First-principles data

Within DFT (PBE), MoBeSi [P4/nmm, #129] is found to have a cell volume V (6 atoms) of 73.98 Å³.
Within PBEsol+U, rutile VO2 is found to have a volume of the conventional unit cell (6 atoms) of 59.00 Å³ and a volume per atom of 9.833 Å³.
ZrGa26As27 [F-43m, #216] was studied in DFT (r2SCAN), where its cell volume (216 atoms) equals 4972 Å³ and its volume per atom equals 23.02 Å³.
Li2ZnS2 [P3m1, #156] was studied in r²SCAN+rVV10, where its cell volume equals 81.25 Å³ and its number of formula units Z equals 1.
RhSn2 [I4/mcm, #140] was studied in r²SCAN+SOC, where its volume of the unit cell equals 236.5 Å³ and its number of atoms in the cell equals 12.
delta-TaN [Fm-3m] was studied in DFT (PBEsol), where its volume of the unit cell (Z = 4) equals 83.71 Å³ and its volume per atom equals 10.46 Å³.
Ca3SnO5 [I4/mcm, #140] was studied in rigid-ion Morse (force field), where its volume of the conventional unit cell (36 atoms) equals 505.1 Å³.
Within CHGNet 0.3.0+D3(BJ) (machine-learned potential), SrHfO3 [P4/mbm, #127] is found to have a volume of the conventional unit cell of 136.9 Å³, a number of formula units Z of 2 and a volume per atom of 13.69 Å³.
Zr3Fe2Cu [P4/mmm, #123] was studied in PET-OMat-S (machine-learned potential), where its unit cell volume equals 98.66 Å³ and its number of atoms in the cell equals 6.
Within PET-OMATPES (a learned potential that was trained on r²SCAN), at its own relaxed structure and not DFT's, Y5Sn3 [P6_3/mcm, #193] is found to have a conventional cell volume of 458.6 Å³ and a number of formula units Z of 2.
Within DFT (PBE), CdSc2O4 [I-4, #82] is found to have a unit cell volume of 244.3 Å³ and a number of formula units Z of 2.
Mn5Rh [P-62m, #189] was studied in MACE-MPA-0 (machine-learned potential), where its unit cell volume (Z = 1) equals 69.71 Å³.